C3H6Br2Cu2N6 [P21/m] was studied in r2SCAN+rVV10 shifted to the HSE06 gap, where its index of refraction at 29° to the a-axis for a wavelength of 589 nm equals 1.76, its refractive index (589 nm, 20° from c) equals 1.96 and its refractive index at 589 nm for light polarized along b equals 1.99.
Sr2RhF8 [C2/m] was studied in r2SCAN shifted to the HSE06 gap, where its refractive index at 589 nm for light polarized along b equals 1.57, its refractive index (589 nm, 39° from c) equals 1.60 and its index of refraction at 18° to the a-axis for a wavelength of 589 nm equals 1.70.
C14H12Cl2CuN4S2 [P21] was studied in r2SCAN+rVV10 shifted to the HSE06 gap, where its index of refraction at 52° to the a-axis for a wavelength of 589 nm equals 1.92, its refractive index at 589 nm for light polarized along b equals 1.95 and its refractive index (589 nm, 34° from c) equals 2.00.
Tl2HgBe2F8 [R-3m] was studied in r2SCAN+rVV10 shifted to the HSE06 gap, where its n_⊥c (λ = 589 nm) equals 1.80 and its n_c(589 nm) equals 1.79.
Within r2SCAN shifted to the HSE06 gap, Dy3NiGaS7 [P63] is found to have a n_⊥c (λ = 589 nm) of 2.60 and a n_c(589 nm) of 2.68.
Within r2SCAN+rVV10 shifted to the HSE06 gap, Rb2SnBr2Cl4 [I4/mmm] is found to have a n_⊥c (λ = 589 nm) of 1.81 and a n_c(589 nm) of 1.86.
cooperite (platinum(II) sulfide) was studied in r2SCAN shifted to the HSE06 gap, where its n_⊥c (λ = 589 nm) equals 3.44 and its n_c(589 nm) equals 4.33.
Within r2SCAN+rVV10 shifted to the HSE06 gap, monoclinic Au2Rb6Br3Cl [No. 12] is found to have a refractive index (589 nm, 36° from c) of 1.84, an index of refraction at 50° to the a-axis for a wavelength of 589 nm of 1.85 and a refractive index at 589 nm for light polarized along b of 1.87.
orthorhombic NbIBr3 [No. 71] was studied in r2SCAN+rVV10 shifted to the HSE06 gap, where its refractive index at 589 nm for light polarized along a equals 3.22, its refractive index at 589 nm for light polarized along b equals 3.30 and its n_c(589 nm) equals 2.63.
triclinic Fe2CdTlCl8 [No. 1] was studied in r2SCAN+U+rVV10 shifted to the HSE06 gap, where its index of refraction at 42° to the a-axis for a wavelength of 589 nm equals 1.92, its index of refraction at 50° to the b-axis for a wavelength of 589 nm equals 1.92 and its refractive index (589 nm, 20° from c) equals 1.99.
Within r2SCAN+rVV10 shifted to the HSE06 gap, triclinic C11H12O6 [No. 2] is found to have an index of refraction at 21° to the b-axis for a wavelength of 589 nm of 1.55, an index of refraction at 29° to the a-axis for a wavelength of 589 nm of 1.81 and a refractive index (589 nm, 27° from c) of 1.96.
LiBi4Nb3O14 [C2/c] was studied in r2SCAN shifted to the HSE06 gap, where its refractive index at 589 nm for light polarized along b equals 2.40, its index of refraction at 24° to the a-axis for a wavelength of 589 nm equals 2.42 and its refractive index (589 nm, 36° from c) equals 2.46.
Within r2SCAN+U shifted to the HSE06 gap, tetragonal SnCrAsO6 [No. 102] is found to have a n_⊥c (λ = 589 nm) of 2.03 and a n_c(589 nm) of 2.15.
Within r2SCAN shifted to the HSE06 gap, K4CrO5 [I4] is found to have a n_⊥c (λ = 589 nm) of 2.15 and a n_c(589 nm) of 1.83.
Within r2SCAN+rVV10 shifted to the HSE06 gap, triclinic C7H13NO2 [No. 2] is found to have an index of refraction at 54° to the a-axis for a wavelength of 589 nm of 1.58, a refractive index (589 nm, 44° from c) of 1.63 and a refractive index (589 nm, 47° from c) of 1.67.
Cs2TlI5 [I4mm] was studied in r2SCAN+rVV10 shifted to the HSE06 gap, where its n_⊥c (λ = 589 nm) equals 2.58 and its n_c(589 nm) equals 2.55.
SrLaMgNbO6 [I-4] was studied in r2SCAN shifted to the HSE06 gap, where its n_⊥c (λ = 589 nm) equals 2.09 and its n_c(589 nm) equals 2.14.
Within r2SCAN shifted to the HSE06 gap, monoclinic WBaN3 [No. 3] is found to have a refractive index at 589 nm for light polarized along b of 2.49, an index of refraction at 22° to the a-axis for a wavelength of 589 nm of 2.80 and a refractive index (589 nm, 29° from c) of 4.52.
PbGe(BO3)2 [R-3] was studied in r2SCAN shifted to the HSE06 gap with spin–orbit coupling, where its n_⊥c (λ = 589 nm) equals 1.98 and its n_c(589 nm) equals 1.93.
monoclinic CuSe2Cl [No. 14] was studied in r2SCAN+rVV10 shifted to the HSE06 gap, where its refractive index (589 nm, 38° from c) equals 2.97, its refractive index at 589 nm for light polarized along b equals 3.53 and its index of refraction at 11° to the a-axis for a wavelength of 589 nm equals 4.31.
Within r2SCAN+rVV10 shifted to the HSE06 gap, triclinic C10H15N9Zn [No. 2] is found to have a refractive index (589 nm, 50° from c) of 1.67, an index of refraction at 31° to the a-axis for a wavelength of 589 nm of 1.77 and an index of refraction at 22° to the b-axis for a wavelength of 589 nm of 2.05.
Within r2SCAN shifted to the HSE06 gap with spin–orbit coupling, Rb2Hg3Te2 [C2/m] is found to have an index of refraction at 37° to the a-axis for a wavelength of 589 nm of 2.89, a refractive index at 589 nm for light polarized along b of 3.54 and a refractive index (589 nm, 47° from c) of 3.81.
Within r2SCAN+rVV10 shifted to the HSE06 gap, monoclinic PuLi2Cs2S4 [No. 12] is found to have a refractive index (589 nm, 6° from c) of 2.20, a refractive index at 589 nm nearly normal to the bc plane of 2.56 and a refractive index at 589 nm for light polarized along b of 2.84.
triclinic MoAg2TlCl8 [No. 2] was studied in r2SCAN+U+rVV10 shifted to the HSE06 gap, where its index of refraction at 18° to the b-axis for a wavelength of 589 nm equals 2.07, its refractive index (589 nm, 5° from c) equals 2.17 and its refractive index at 589 nm nearly normal to the bc plane equals 2.22.
monoclinic iridium(III) iodide [No. 12] was studied in r2SCAN+rVV10 shifted to the HSE06 gap, where its refractive index at 589 nm for light polarized nearly perpendicular to the ab plane equals 2.81, its index of refraction at 4° to the a-axis for a wavelength of 589 nm equals 3.10 and its refractive index at 589 nm for light polarized along b equals 3.10.
Within r2SCAN shifted to the HSE06 gap, RbIF8 [P4/nmm] is found to have a n_⊥c (λ = 589 nm) of 1.54 and a n_c(589 nm) of 1.50.
Within r2SCAN+U shifted to the HSE06 gap, Cr2TiO5 [Cmcm] is found to have a refractive index at 589 nm for light polarized along a of 2.27, a refractive index at 589 nm for light polarized along b of 2.30 and a n_c(589 nm) of 2.35.
Within r2SCAN+rVV10 shifted to the HSE06 gap, HgCd3Cl8 [R-3m] is found to have a n_⊥c (λ = 589 nm) of 1.94 and a n_c(589 nm) of 1.90.
CeYTe3 [Cmcm] was studied in r2SCAN+rVV10 shifted to the HSE06 gap, where its refractive index at 589 nm for light polarized along a equals 3.41, its refractive index at 589 nm for light polarized along b equals 3.46 and its n_c(589 nm) equals 3.43.
Within r2SCAN shifted to the HSE06 gap, tetragonal strontium orthogermanate [No. 139] is found to have a n_⊥c (λ = 589 nm) of 1.90 and a n_c(589 nm) of 1.92.
Within r2SCAN shifted to the HSE06 gap, triclinic Bi6MgO20P4 [No. 2] is found to have an index of refraction at 31° to the a-axis for a wavelength of 589 nm of 2.03, an index of refraction at 49° to the b-axis for a wavelength of 589 nm of 2.08 and a refractive index (589 nm, 19° from c) of 2.09.
Within r2SCAN shifted to the HSE06 gap, orthorhombic Mg2OSe [No. 59] is found to have a refractive index at 589 nm for light polarized along a of 2.30, a refractive index at 589 nm for light polarized along b of 2.26 and a n_c(589 nm) of 2.22.